DFT results

Task: estimate the DD-RSH-CAM result for the S(O) defect in C20H14O2 (space group P-1) (remark: further charges may be stable).
Answer: (+/0) CTL above the VBM 0.94 eV and (+/0) CTL below the CBM 4.01 eV

Task: estimate the DD-RSH-CAM result for interstitial Cs in CsAsSe2 (space group Pbca) (remark: further charges may be stable).
Answer: (+/0) CTL above the VBM 1.76 eV and (+/0) CTL below the CBM 0.74 eV

Q: What does DFT (r2SCAN) give for the V(Co)^{0} defect in CoErSi2 (space group Cmcm) (Co-rich)?
A: The formation energy E_f is 1.15 eV.

Q: What does DFT (r2SCAN) give for Ga2AuIrBa (space group P4/mmm)?
A: The heat of formation is -0.58 eV/atom.

Task: estimate the DFT (r2SCAN) result for TiSrTeO6 (space group P-31c) (T = 600 K).
Answer: κ_L,a 3.5 W/mK, b-axis lattice thermal conductivity 3.5 W/mK and lattice thermal conductivity along the c axis 2.0 W/mK

Q: What does DFT (r2SCAN) give for ZnRhV(100) (space group P4/nmm) (terminated by half a plane of ZnRhV over ZnRhV)?
A: The isotropic part of the surface stress tensor (positive for tension) is 3.8 N/m.

Task: estimate the DFT (r2SCAN) result for K2SrBe2Cl8 (space group R-3m).
Answer: volume 24.5 Å3/atom

Q: What does DFT (r2SCAN) give for cesium hexafluorogermanate (Cs2GeF6) (space group Fm-3m)?
A: The bandgap pressure coefficient α_P is 134 meV/GPa, the calculated dE_g/d ln V is -2.50 eV, the calculated change in the smallest direct energy gap per unit volumetric strain is -2.50 eV and the bulk modulus −V(∂P/∂V) is 18.6 GPa.